DFT results

[r2SCAN+rVV10] Tl₆SeBr₂Cl₂ (C2/m, monoclinic): energy above hull = 48 meV/atom, cohesive energy = 2.90 eV/atom, density = 7.22 g/cm³, formation energy with spin-orbit coupling = -0.785 eV/atom
[r2SCAN+U] YFeGe2O7 (C2/m): energy above hull = 24 meV/atom, density = 4.90 g/cm³
[r2SCAN+rVV10] BaSrPdCu (R3m, rhombohedral): energy above hull = 25 meV/atom, cohesive energy = 3.49 eV/atom, density = 4.85 g/cm³
[r2SCAN+rVV10] MgAsS₂Br (C2/m, monoclinic): energy above hull = 21 meV/atom, cohesive energy = 3.42 eV/atom, density = 3.67 g/cm³